At the r²SCAN level, the (010) surface of Sr3In2Ge (Cmcm) (ending in Sr over 2 Sr) shows an isotropic surface stress f (tensile positive) of 0.7 N/m.
According to r2SCAN+rVV10, Sr3AlSb3 (Pnma) has an average QTAIM charge of Sr of 1.40 e, an average QTAIM charge of Al of 1.48 e and an average QTAIM charge of Sb of -1.90 e.
According to r²SCAN, largely disordered Ba3Ta on amorphous Al2O3 (remark: a learned potential made the glass) has a vacuum work function of the separated metal slab of 2.383 eV and a W_sep (unrelaxed) of 2.670 J m⁻².
At the r²SCAN level, Zn3P2 (zinc phosphide) (Ia-3) shows a formation energy per atom of -0.3 eV/atom. As measured, Zn3P2 (P42/nmc) has a formation enthalpy of -38 kcal/mol (298 K).
According to r2SCAN, of the electrons alone, at long wavelengths, TiSnO4 (Cmmm) has a refractive index anisotropy (Δn) of 0.293 and a refraction index of 2.289.
According to r²SCAN, GaMg in contact with a-SiO2 (remark: a learned potential made the glass) has an effective metal work function of 3.654 eV, a vacuum work function of the separated metal slab of 3.528 eV and a W_sep (unrelaxed) of 0.940 J m⁻².
According to r²SCAN, Na5Y4Si4O16F (I-4) has a ΔE(VB1–VB2) of 0.00 eV.
According to r2SCAN + spin-orbit coupling, pyroxene NaMnGe2O6 has a magnetocrystalline anisotropy constant of 1.00 MJ/m³, a magnetic anisotropy ΔE of 0.73 meV per magnetic atom, a μ₀H_a of 6.3 T, a dimensionless magnetic hardness (κ) of 2.80, a theoretical (BH)_max of 32 kJ/m³ and a spin magnetization μ₀M of 0.40 T.
At the DFT-LDA level, BaZnAgGe2 (I-4m2) shows a calculated E_g of 0.0 eV.
At the the study of a defect (r2SCAN, against HSE06's band edges, with one trapped carrier's self-interaction removed) level, a cadmium-on-lanthanum substitution in La4Mg3W3O18 (P-1) shows a defect formation energy E_f (E_F at midgap, most favorable chemical potentials) of 0.60 eV.
At the HSE level, a germanium interstitial in chalcopyrite magnesium germanium arsenide (remark: further charges may be stable) shows a PL band width W(300 K) for hole capture by the +1 state of 0.30 eV.
According to PET-OMat-S (machine-learned potential), Gd4SnPTe2 (Imma) (ordered C2/m structure with 62% unlike-atom pairs) has a Hill shear modulus of 29.99 GPa, a Young's modulus (Voigt–Reuss–Hill average) of 76.29 GPa, a highest Γ-point phonon frequency of the simulation cell of 186.4 1/cm, a ΔE relative to the P2/m ordered structure (46% unlike pairs) of 65.17 meV/atom, a VRH Poisson's ratio of 0.272 and a polycrystalline longitudinal sound velocity of 3.606 km s⁻¹.
According to r2SCAN+U shifted to the HSE06 gap, Na2GaCrF8 (Cmmm) has a n_a(589 nm) of 1.46, a refractive index for 589 nm light polarised parallel to the b-axis of 1.41 and a refractive index n_c at 589 nm of 1.46.
At the r²SCAN level, Ta2WGa2 (P4/mbm) shows a (ρλ)_max (worst transport axis) of 36.8 ×10⁻¹⁶ Ω m².
According to r2SCAN, an upper bound, ordered Cd0.5Zn0.5O (P3m1) has a polar well depth of -18.1 meV/atom and an energy barrier for polarization reversal of 75.4 meV/atom.
At the HSE06+D3 level, Th2SiTe2 (R-3m) shows a net magnetic moment μ of 0.0 μB per atom.